Simulation summary

[r2SCAN+U] orthorhombic Li2FeBr4(201) slab in Cmmm, terminated by Br over Li2FeBr2: outer atoms move out from slab middle (Br) = 0.27 Å
[r2SCAN+rVV10 shifted to the HSE06 gap] C18H18S4 in P21/c: onset of direct absorption at 1 per μm = 2.96 eV, theoretical onset above band gap = 0.04 eV, onset of direct absorption at 10 per μm = 3.59 eV, direct absorption at 589 nm = 0.00 per μm, efficiency of an ideal solar cell 0.5 μm thick by direct absorption = 4.9 %
[DFT-r2SCAN] monoclinic TiGeSi in C2/c: electrons per atom (filled shells, Ti 3d) = 3.1, band centre from the Fermi level (filled shells, Ti 3d) = -1.81 eV, electrons per atom (filled shells, Ge 4s) = 1.4, band centre from the Fermi level (filled shells, Ge 4s) = -8.64 eV, electrons per atom (filled shells, Ge 4p) = 2.8, band centre from the Fermi level (filled shells, Ge 4p) = -3.96 eV
[DFT-r2SCAN] orthorhombic LaCuGaAl2 in Imm2: elastic constant (C44) = 72.6 GPa, elastic constant (C55) = 64.9 GPa, elastic constant (C66) = 55.7 GPa
[DFT-r2SCAN] orthorhombic BaBi2Nb2O9 in Cmc21: quadrupole coupling size (Bi) = 565 MHz, highest NQR line (Bi) = 93.0 MHz, field gradient Vzz (Nb) = -5.53 ×10²¹ V/m², field gradient's asymmetry (Nb) = 0.76, quadrupole coupling size (Nb) = 42.8 MHz, highest NQR line (Nb) = 6.79 MHz
[DFT-r2SCAN] orthorhombic Sc6Ru2Al in Immm: formation energy = -0.4 eV per atom
[DFT-r2SCAN] monoclinic LaZn3Ga2 in C2/m: states at the Fermi level per eV per atom of its element (La 5d) = 0.49, states at the Fermi level per eV per atom of its element (La 4f) = 0.068, states at the Fermi level per eV per atom of its element (Zn 3d) = 0.007, states at the Fermi level per eV per atom of its element (Ga 4s) = 0.012, states at the Fermi level per eV per atom of its element (Ga 4p) = 0.22
[r2SCAN + SOC] tetragonal In2WO6 in P42/mnm, electron transport: Seebeck coefficient at 600 K (doping 1e+18 per cm³) = -542 μV/K, Seebeck coefficient at 600 K (doping 1e+19 per cm³) = -346 μV/K, Seebeck coefficient at 600 K (doping 1e+20 per cm³) = -164 μV/K, Seebeck coefficient at 600 K (doping 1e+21 per cm³) = -55 μV/K
[DFT-PBEsol] tetragonal Pb2CdO3 in I4/mmm: theoretical smallest direct gap = 1.072 eV
[r2SCAN+rVV10] a-La2O3-HfO2-ZrO2-SiO2 (molar ratio 36.1:31.3:23.1:9.5) (remark: a learned potential made the glass; this method failed its lab check; its conductivities tend to be low): Allen-Feldman thermal conductivity (600 K) = 0.819 W/(m K)
[DFT-HSE06] orthorhombic Hf3MnN(110) slab in Cmcm, 6.2 Å slab: magnetic moment = 0.6 μB per atom
[r2SCAN+rVV10] rhombohedral BaIrSb2 in R-3m: mean interband ε2 from 800 to 2500 nm = 14
[DFT-r2SCAN] Na3SrNp2S6 in C2/m: theoretical band gap with spin-orbit coupling = 0.00 eV
[DFT-r2SCAN] monoclinic KHfTi2N4 in P21/m: bulk modulus = 169 GPa
[DFT-r2SCAN] tetragonal LaIr4Ge2 in P42/mnm: formation energy = -0.6 eV per atom
[DFT (LDA)] Y4BiAsO4 in Cmmm: volume = 18 Å³ per atom